DFT results

NiCu5Zn in Cm / DFT (r2SCAN) / Bader volume averaged over Ni sites: 11.6 Å³ / Bader volume averaged over Cu sites: 11.5 Å³ / Bader volume averaged over Zn sites: 11.4 Å³
C2H6Br2SSe in No. 14, at a pressure of 1.5 GPa / DD-r2SCANH / computed energy gap: 4.08 eV
SrCaZnAs2 in Cmc21 / hybrid DFT (HSE06) / lowest zone-centre optic mode frequency (negative when imaginary): 78.09 cm-1
AlInO3 in No. 12 / hybrid DFT (HSE06) / electronic contribution to the dielectric constant: 3.29 / min. optical phonon freq. (Γ point): 83 cm-1 / highest zone-centre vibrational frequency including the LO shift: 910 cm-1
Co2TaZr in No. 11 / DFT (r2SCAN) / D(E_F) with spin-orbit interaction: 0.69 per eV per atom / cohesive energy per atom with spin-orbit coupling (SOC): 5.77 eV atom⁻¹
Sc2Pt3CuSi4 in P-4m2 / DFT (r2SCAN) / free-carrier plasma frequency: 4.72 eV / square root of the mean-square Fermi velocity: 5.61 ×10⁵ m/s / ρλ: 13.4 ×10⁻¹⁶ Ω m² / lowest plasma frequency ω_p: 4.53 eV / largest principal plasma frequency: 4.81 eV / resistivity × MFP along the best axis: 13.2 ×10⁻¹⁶ Ω m²
yttrium orthoscandate in No. 73, Y monovacancy (VY), 8d site (0.25, 0.03, 0) / r2SCAN with HSE06 band edges (remark: further charges may be stable) / transition level ε(3-/2-) measured from the VBM: 1.96 eV / transition level ε(3-/2-) measured down from the CBM: 3.66 eV
AgSbCl4 in No. 15 / r2SCAN+rVV10 / hole effective mass at 3° from the c* axis: 0.35 mₑ / hole effective mass along b: 1.3 mₑ / effective mass of holes at 3° to the a-axis: 5.1 mₑ
CdCu2SiTeSe3 in No. 8, Se antisite on the Te site (SeTe), at the defect's most favorable μ limit / r2SCAN with HSE06 band edges (remark: Its formation energy is below zero at every Fermi level, so either the crystal takes up this defect in bulk, or a competing phase that would limit it isn't listed) / midgap formation energy: -0.12 eV
Ti6Zr3C2N in No. 12 / vdW-DF3-opt2 (remark: doubtful: it includes the strain energy of another functional's geometry) / formation energy: -0.69 eV atom⁻¹
double perovskite TbKCs2Cl6 / r2SCAN+rVV10 shifted to the HSE06 gap (remark: 4f levels left out) / refractive index n (λ → ∞): 1.63 / electronic contribution to the dielectric constant: 2.66 / real refractive index (589 nm): 1.65 / Abbe number: 45 / energy at which direct absorption first reaches 1 per micrometre: 6.78 eV / computed blueshift of the absorption onset from the bandgap: 0.17 eV
graftonite-type iron(II) orthophosphate / r2SCAN+U / Curie–Weiss temperature: -30 K
RuCa2P4 in No. 61 / DFT (r2SCAN) / E_hull: 67 meV/atom / atomisation energy per atom: 4.39 eV atom⁻¹ / calculated density: 3.74 g/cc
MgSnO3 in C2/m / HISS / computed energy gap: 4.98 eV; vs experiment: MgSnO3 (phase not stated): optical gap 3.38 eV (film, direct allowed, spray-deposited from 1:1 Mg:Sn solution, annealed at 500 C, Tauc plot)
Sc5RhGa4 in P4/mmm / DFT (r2SCAN) / second-order elastic constant C11: 114 GPa / second-order elastic constant C12: 87.8 GPa / second-order elastic constant C13: 81.0 GPa / second-order elastic constant C33: 109 GPa / second-order elastic constant C44: 67.5 GPa / second-order elastic constant C66: 70.7 GPa
Ca2RhN2 in I4/mmm / DFT (r2SCAN) / N-site V_zz: -4.67 ×10²¹ V/m² / electric field gradient asymmetry η at the nitrogen nucleus: 0.00 / magnitude of C_Q(N): 2.31 MHz / highest pure quadrupole resonance frequency of nitrogen: 1.73 MHz
Sn3IrCa in No. 107 / DFT (r2SCAN) / bare conduction-electron plasma energy E_p: 3.77 eV / minimum unscreened ħω_p over polarizations: 3.35 eV / lowest plasmon energy ħω_pl: 13.72 eV / plasmonic figure of merit −ε′/ε″ at 633 nm: 0.01 / solar-weighted absorptance of an optically thick sample: 41 % / visible transmittance T_vis at a film thickness of 10 nm: 23 %
CsNaZnS2, (001) film, about 8 Å thick (on the ordered crystal's own axes) / hybrid DFT (HSE06) / computed direct gap E_g,dir: 3.068 eV
P63/mmc Zr(0001) on a Pna21 BiInO3(100) substrate / r2SCAN+rVV10 / closest atomic contact across the interface: 1.98 Å / interfacial dipole: -0.07 eV
P63/mmc Tc(10-10) on Fm-3m Au(110) / r2SCAN+rVV10 / ideal work of separation: 3.26 J/m^2 / closest atomic contact across the interface: 2.61 Å / contact potential difference Φ(Tc) − Φ(Au): -0.341 eV
HfZn2SiO6 in No. 146 / r2SCAN+D3(BJ)-ATM / average electron effective mass: 0.38 mₑ
V8Ta3Hf in No. 156 / DFT-PBEsol / formation energy: -0.08 eV atom⁻¹
TcTlCsBr6 in No. 5 / r2SCAN+rVV10 / mean atomic volume: 39.4 Å³/atom
CuLaBaS3 in No. 62 / DFT (r2SCAN) / magnitude of C_Q(La): 18.3 MHz / highest pure quadrupole resonance frequency of lanthanum: 3.68 MHz / Cu-site V_zz: 3.23 ×10²¹ V/m² / electric field gradient asymmetry η at the copper nucleus: 0.03 / magnitude of C_Q(Cu): 17.2 MHz / highest pure quadrupole resonance frequency of copper: 8.59 MHz